Simulation summary

| Crystal | Space group | Case | Theory | Remark | Result |
|---|---|---|---|---|---|
| Bi2AgS3Cl | P2_1/m | free holes | HSE06+SOC | - | maximum power factor divided by relaxation time at room temperature 36 ×10¹⁰ W/(m K² s); maximum power factor divided by relaxation time at 600 K 71 ×10¹⁰ W/(m K² s); maximum power factor divided by relaxation time at 900 K 94 ×10¹⁰ W/(m K² s) |
| Sr2TbInS5 | Cmc21 | - | HSE06 hybrid DFT | 4f levels left out | calculated minimum direct energy gap 2.80 eV |
| In3PbNa3Br8 | R-3m | - | r2SCAN+rVV10 | - | NN Na–Br separation 2.96 Å; NN Pb–Br separation 3.03 Å; NN In–Br separation 3.29 Å |
| CsCl-type FeTi | - | - | r2SCAN meta-GGA | - | ⟨q_Bader⟩(Ti) 1.31 e; ⟨q_Bader⟩(Fe) -1.31 e |
| TiRbPo2 | C2/c | - | r2SCAN+rVV10 | - | effective hole mass along the crystallographic c axis 2.4 m_e |
| Fr2AgGaF6 | Fm-3m | - | HSE06+BSE | - | lowest direct exciton binding energy 2.220 eV; real part of the complex refractive index at 589 nm with excitonic effects 1.617 |
| Pd5Cu2Sb | I4/mmm | - | HSE06 hybrid DFT | - | calculated band gap Eg 0.0 eV |
| Sn3Ir2RhSc3 | P-62m | - | r2SCAN meta-GGA | - | electric field gradient (EFG) Vzz at scandium nuclei 2.61 ×10²¹ V/m²; Sc quadrupolar asymmetry parameter ηQ 0.44; Sc NQCC (absolute value) 13.9 MHz; highest nuclear quadrupole resonance frequency of scandium 2.92 MHz; electric field gradient (EFG) Vzz at rhodium nuclei 8.92 ×10²¹ V/m²; Rh quadrupolar asymmetry parameter ηQ 0.00 |
| glassy Al0.25Si0.125O0.625 | - | In incorporated on the Al site (In_Al), site average | HSE06 hybrid DFT | this method missed its lab check; a learned potential made the glass; HSE06 spreads holes too much in silica; only 1 of 6 sites gave a value | Et − EV, vertical transition 0 → +1 -0.43 eV; vertical charge transition level below the CBM, charge 0 to +1 6.19 eV |
| Ti2Fe2IrPdAl2 | P-4m2 | - | r2SCAN meta-GGA | - | ΔEf -0.6 eV per atom |
| Au6SrGe4 | I-42m | - | r2SCAN meta-GGA | - | L* (CIELAB colour) 83; CIE 1976 a* coordinate -1; b* value 0.00; chroma (C*ab) 1 |
| NbSiSb | P4/nmm | - | HSE06 hybrid DFT | doubtful: it includes the strain energy of another functional's geometry | ΔEf -0.5 eV per atom |
| Cs6H3IBr2 | C2/m | - | HSE06 hybrid DFT | - | calculated minimum direct energy gap 4.09 eV; calculated band gap with SOC 4.01 eV; calculated direct band gap with SOC 4.08 eV |
| NiGa2O4 | Imma | at 600 K | r2SCAN+U | - | lattice thermal conductivity (kL) 15 W/(m K); lattice thermal conductivity κ_pure of isotopically pure material 15 W/(m K); lattice thermal conductivity at a grain size of 100 nm 8.1 W/(m K); lattice thermal diffusivity 4.0 mm²/s; isochoric heat capacity per unit volume 3.79 MJ/(m³ K); heat-capacity-weighted phonon–phonon linewidth in per cent of frequency 2.4 |
| ErWB4 | Pbam | - | r2SCAN meta-GGA | - | cell volume per atom 10 Å3/atom |
| KCoPO4·H2O | Pc | - | r2SCAN+U | - | B/G 2.03; longitudinal speed of sound 5.26 km s⁻¹; vt 2.87 km s⁻¹; mean acoustic wave velocity 3.20 km s⁻¹; Debye temperature 428 K; κ_min 1.2 W/(m K) |
| CrScF5 | P2_1/c | - | r2SCAN+U | - | E_above_hull 24 meV atom⁻¹; D_calc 3.07 g/cm3 |
| Zn2NiMn | Fm-3m | - | r2SCAN meta-GGA | - | L* (CIELAB colour) 73; CIE 1976 a* coordinate 7; b* value 2; chroma (C*ab) 8 |
| CaRh2B2 | Fddd | electrons | r2SCAN+SOC | The undoped crystal's own electrons and holes change the coefficient by 10 μV/K or more up to 10²¹ per cm³ at 300 K, up to 10²¹ at 600 K and up to 10²¹ at 900 K, and the second set's often at heavier doping and lower temperature too. Those values, of which some even have their sign reversed, hang on the overlap, and on giving electrons and holes the same relaxation time. r2SCAN can close a real gap. HSE06 gives these bands no gap | maximum power factor divided by relaxation time at 600 K 0.0054 ×10¹⁰ W/(m K² s); maximum power factor divided by relaxation time at 900 K 0.15 ×10¹⁰ W/(m K² s) |
| La3Ta2N5S2 | I4/mmm | - | r2SCAN meta-GGA | - | number of electrons in occupied 2p states per N atom 4.1; occupied N 2p band center relative to the valence band maximum -2.83 eV; number of electrons in occupied 3p states per S atom 4.7; occupied S 3p band center relative to the valence band maximum -2.27 eV |
| Ir2RuY4 | R-3m | - | r2SCAN meta-GGA | - | cell volume per atom 22 Å3/atom |
| K2AgIrH6 | P-3m1 | - | rev-vdW-DF2 | - | polycrystalline shear modulus in the Voigt-Reuss-Hill approximation 11.88 GPa; Young's modulus E in the Hill approximation 30.48 GPa; elastic stiffness constant C11 37.44 GPa; elastic stiffness constant C12 12.17 GPa; elastic stiffness constant C13 0.37 GPa |
| Ta2Pd | Fmmm | - | r2SCAN meta-GGA | - | ΔEf -0.2 eV per atom |
| glassy Al2O3-doped SiO2 (3.1 mol% Al2O3) | - | - | r2SCAN+rVV10 | a learned potential made the glass; the cells have voids | Cahill-Pohl minimum thermal conductivity at room temperature 1.1 W/(m K); Cahill-Pohl minimum thermal conductivity at high temperature 1.2 W/(m K); longitudinal sound velocity 6.10 km s⁻¹; transverse speed of sound 3.65 km s⁻¹ |
| Mg12Ga6Sn | R-3 | - | r2SCAN meta-GGA | - | D(EF) 0.35 per eV per atom |
| PtNiLa2O6 | C2/m | - | HSE06 hybrid DFT | - | calculated minimum direct energy gap 3.55 eV; calculated band gap with SOC 3.46 eV |
| Zn3SrCs2F12 | R-3m | - | r2SCAN meta-GGA | - | calculated band gap Eg 0.0 eV |
| Al2SrSiO6 | C2/c | - | r2SCAN meta-GGA | - | splitting of the top two valence bands 0.24 eV |
| Al8Zr3La | P3m1 | - | HSE06 hybrid DFT | - | ΔEf -0.5 eV per atom |
| GaCrCo2 | P4/mmm | - | r2SCAN meta-GGA | - | L* (CIELAB colour) 79; CIE 1976 a* coordinate -2; b* value -2; chroma (C*ab) 3 |
| La5O2NS4 | C2/m | holes | HSE06+SOC | - | thermopower S with 1e+18 carriers/cm³ at 600 K 644 μV K⁻¹; thermopower S with 1e+19 carriers/cm³ at 600 K 446 μV K⁻¹; thermopower S with 1e+20 carriers/cm³ at 600 K 244 μV K⁻¹; thermopower S with 1e+21 carriers/cm³ at 600 K 18 μV K⁻¹ |
| Cu3PO4 (0001) surface | P-3m1 | 3 O termination above 3 Cu, from the bulk band edges | r2SCAN meta-GGA | - | CBM depth below vacuum 4.2 eV |